Computed values

crystal; space group; functional; remark; calculated band gap [eV]
Ca1 Ga2 Nd2 O8 Sr1; P21; HSE06; 4f levels left out; 5.55